- Y3Ga5TiO14 in P321, trigonal, hole-type charge carriers: r2SCAN + SOC max. power factor/τ (T = 300 K) 9.1 ×10¹⁰ W/(m K² s), max. power factor/τ (T = 600 K) 14 ×10¹⁰ W/(m K² s), max. power factor/τ (T = 900 K) 18 ×10¹⁰ W/(m K² s)
- Ca2ZrTiO6 in P21/c, monoclinic, hole-type charge carriers: r2SCAN + SOC max. power factor/τ (T = 300 K) 19 ×10¹⁰ W/(m K² s), max. power factor/τ (T = 600 K) 29 ×10¹⁰ W/(m K² s), max. power factor/τ (T = 900 K) 33 ×10¹⁰ W/(m K² s)
- CdAlAsSe in R3m, rhombohedral, electrons as charge carriers: r2SCAN + SOC max. power factor/τ (T = 300 K) 1.4 ×10¹⁰ W/(m K² s), max. power factor/τ (T = 600 K) 3.8 ×10¹⁰ W/(m K² s), max. power factor/τ (T = 900 K) 8.2 ×10¹⁰ W/(m K² s)
- BaMg2Sb2 in P-3m1, trigonal, hole-type charge carriers: r2SCAN + SOC (remark: The undoped crystal's own electrons and holes change the coefficient by 10 μV/K or more up to 10¹⁸ per cm³ at 900 K, and the second set's often at heavier doping and lower temperature too. Those values hang on the gap, and on giving electrons and holes the same relaxation time. r2SCAN usually makes a gap too narrow. HSE06 gives these bands a gap of 1.14 eV) maximum S²σ/τ at 900 K for abs(S) ≥ 100 μV/K 32 ×10¹⁰ W/(m K² s)
- langasite-type Ba3Ga2Ge4O14, hole-type charge carriers: HSE06 + SOC (remark: The holes are so heavy that they may hop rather than move in bands, which the calculation assumes) max. power factor/τ (T = 300 K) 9.0 ×10¹⁰ W/(m K² s), max. power factor/τ (T = 600 K) 14 ×10¹⁰ W/(m K² s), max. power factor/τ (T = 900 K) 15 ×10¹⁰ W/(m K² s)
- Cu2MoO4 in Fd-3m, cubic, hole-type charge carriers: HSE06 + SOC max. power factor/τ (T = 300 K) 21 ×10¹⁰ W/(m K² s), max. power factor/τ (T = 600 K) 30 ×10¹⁰ W/(m K² s), max. power factor/τ (T = 900 K) 30 ×10¹⁰ W/(m K² s)
- Rb2H7P3O9 in P-1, electrons: HSE06 + SOC max. power factor/τ (T = 300 K) 5.5 ×10¹⁰ W/(m K² s), max. power factor/τ (T = 600 K) 8.6 ×10¹⁰ W/(m K² s), max. power factor/τ (T = 900 K) 8.9 ×10¹⁰ W/(m K² s)
- hexagonal WSi2 in P6222, electrons: HSE06 + SOC max. power factor/τ (T = 300 K) 24 ×10¹⁰ W/(m K² s), max. power factor/τ (T = 600 K) 66 ×10¹⁰ W/(m K² s), max. power factor/τ (T = 900 K) 98 ×10¹⁰ W/(m K² s)
- Mg4Te3Se in R3m, holes: r2SCAN + SOC maximum S²σ/τ at 300 K for abs(S) ≥ 100 μV/K 3.2 ×10¹⁰ W/(m K² s), maximum S²σ/τ at 600 K for abs(S) ≥ 100 μV/K 14 ×10¹⁰ W/(m K² s)
- silver thioarsenate in Pmn21, orthorhombic, electrons as charge carriers: HSE06 + SOC maximum S²σ/τ at 900 K for abs(S) ≥ 100 μV/K 8.5 ×10¹⁰ W/(m K² s)
- CZTSe in I-42m, tetragonal, hole-type charge carriers: r2SCAN + SOC (remark: The undoped crystal's own electrons and holes change the coefficient by 10 μV/K or more up to 10¹⁹ per cm³ at 300 K, up to 10²⁰ at 600 K and up to 10²⁰ at 900 K, and the second set's often at heavier doping and lower temperature too. Those values, of which some even have their sign reversed, hang on the gap, and on giving electrons and holes the same relaxation time. r2SCAN usually makes a gap too narrow. HSE06 gives these bands a gap of 0.57 eV) maximum S²σ/τ at 300 K for abs(S) ≥ 100 μV/K 12 ×10¹⁰ W/(m K² s)
- TlTbSe2 in R-3m, rhombohedral, hole-type charge carriers: HSE max. power factor/τ (T = 300 K) 2.3 ×10¹⁰ W/(m K² s), max. power factor/τ (T = 600 K) 6.5 ×10¹⁰ W/(m K² s), max. power factor/τ (T = 900 K) 12 ×10¹⁰ W/(m K² s)